Simulation summary

Compound; Symmetry; System; Theory; Result
CaNiSi3; I4mm; compare: mixture; BEEF-vdW; "formation energy in BEEF-vdW -0.434 eV per atom; spread of the formation energy over BEEF-vdW's ensemble 0.102 eV per atom; spread of the energy above the mixture of its competing phases 43 meV per atom; share of the ensemble in which it lies below the mixture of its competing phases 49 %"
Pt2CuAg; No. 123; -; DFT (PBEsol); lowest optical phonon at the zone centre (negative if imaginary) 97.53 cm⁻¹